{"formula": "Ni₁₃Pt₁₁(103) surface", "sg": "I4/mmm, no. 139", "xc": "r²SCAN", "remark": "on the Ni7Pt5 side of (103), O next to Ni, H to Pt", "kinetic barrier to dissociation of surface-bound H₂O with the r2SCAN meta-GGA [eV]": 0.71, "dissociative adsorption barrier of gas-phase H₂O (r2SCAN) [eV]": 0.14, "r2SCAN final-state (FS) energy of H₂O split into neighbouring adsorbates [eV]": -0.86, "r2SCAN transition-state energy for H₂O dissociation [eV]": 0.14}
{"formula": "SrGaSn(101̄4) surface", "sg": "P6₃/mmc, no. 194", "xc": "r²SCAN", "remark": "on (10−14), O next to Sr, H to Ga and Sr", "kinetic barrier to dissociation of surface-bound H₂O with the r2SCAN meta-GGA [eV]": 0.38, "r2SCAN transition-state energy for H₂O dissociation [eV]": -0.403}